Calculated properties

Q: What does r²SCAN give for Sc₄GaS₂ [Cmcm, no. 63]?
A: The interband ε2 (0.5 eV) is 53, the interband ε2 (0.75 eV) is 34, the interband ε2 (1 eV) is 23, the interband ε2 (1.25 eV) is 14, the interband ε2 (1.5 eV) is 14 and the interband ε2 (2 eV) is 16.

Task: estimate the r²SCAN with HSE06 band edges result for O vacancy in Mg3ZnO4 [P4/mmm] (site 1d at 0.5 0.5 0.5).
Answer: zero phonon line (electron capture at charge +2) 2.37 eV, relaxation energy (electron capture at charge +2) 1.00 eV, mean phonon energy (electron capture at charge +2) 57 meV, lower bound on the Huang Rhys factor (electron capture at charge +2) 17.5, classical barrier to nonradiative capture (electron capture at charge +2) 0.47 eV and emission peak if radiative (electron capture at charge +2) 1.37 eV

Task: estimate the r²SCAN result for RbVF6 [R-3].
Answer: net moment 0.00 μB per atom

Task: estimate the r²SCAN result for In2S3 [Fddd].
Answer: mean Bader charge (In) 1.44 e and mean Bader charge (S) -0.96 e